Calculated properties

Task: estimate the r2SCAN+rVV10 result for Hf3TeSe2S3 (space group Cm).
Answer: total spin moment 0.00 μB/formula unit

Q: What does r²SCAN give for double perovskite Ba2YSbO6?
A: The total spin moment is 0.00 μB/formula unit.

Q: What does r2SCAN+rVV10 give for InAlSe2 (space group I4/mcm)?
A: The total spin moment is 0.00 μB/formula unit.

Task: estimate the PBE result for PtNi2 (space group Immm).
Answer: total spin moment 1.69 μB/formula unit

Task: estimate the r²SCAN result for stannite Cu2CdSnSe4.
Answer: total spin moment 0.00 μB/formula unit

Q: What does r2SCAN+rVV10 give for Fe6SiC2F6 (space group P-31m) (remark: another spin order may be lower)?
A: The total spin moment is 19.87 μB/formula unit.

Q: What does PBEsol give for MoCrO4 (space group Cmm2)?
A: The total spin moment is 0.00 μB/formula unit.

Q: What does r²SCAN give for SrCdAlF7 (space group Pbca)?
A: The total spin moment is 0.00 μB/formula unit.